Simulation summary

Compound & Space group & Case & Functional & Result \\
\hline
KLi2I3 & P-4m2 & - & hybrid DFT (HSE06) & computed least direct gap 4.99 eV; computed band gap with spin-orbit coupling 4.64 eV; computed least direct gap with spin-orbit coupling 4.69 eV \\
Ag2PdF8 & P21/c & - & DFT (r2SCAN) & net moment 0.18 μB/atom \\
La₂Rh₂Ga intermetallic & Cmce, #64 & - & r2SCAN+SOC & density of states within about 0.2 eV of the Fermi level 0.797 states/eV per atom \\
Sn2SeS & Pmn21 & holes & HSE06 + SOC & highest power factor over relaxation time (300 K) 9.4 ×10¹⁰ W/(m K² s); highest power factor over relaxation time (600 K) 19 ×10¹⁰ W/(m K² s); highest power factor over relaxation time (900 K) 31 ×10¹⁰ W/(m K² s) \\
MoAl₅/AlGaAs₂ (110) & - & - & DFT (r2SCAN) & interface energy 1.07 J/m² \\
Lu5Ni2In4 & Pbam & - & DFT (r2SCAN) & electrons per atom (filled shells, In 5s) 1.1; band centre from the Fermi level (filled shells, In 5s) -6.08 eV; electrons per atom (filled shells, In 5p) 2.3; band centre from the Fermi level (filled shells, In 5p) -2.55 eV \\
thallium erbium sulfide (TlErS₂) & R3̄m, #166 & - & r2SCAN+rVV10 shifted to the HSE06 gap & refractive index at long wavelengths 2.60; electronic permittivity 6.75; refractive index at 589 nm 2.78; birefringence at long wavelengths 0.093; birefringence at 589 nm 0.117; onset of direct absorption at 1 per μm 3.27 eV \\
HZO & Pc, #7 & Ga substituting for Hf complexed with Ga substituting for Hf, ordered alloy structure & DFT (r2SCAN) & metastable transition level above valence band (-1/-2) 0.60 eV; metastable transition level above valence band (-2/-3) 4.70 eV \\